Calculated properties

Compound	Space group	Method	Magnitude of the Ba quadrupole coupling constant [MHz]	Maximum barium nuclear quadrupole resonance (NQR) frequency [MHz]
CsBa(BH₄)₃	P2₁2₁2	r²SCAN	9.92	5.43